First-principles data

Formula & Space group & Functional & Cell volume V (2 atoms) [Å³] \\
\hline
MoIr & P-6m2 & rSCAN & 29.61 \\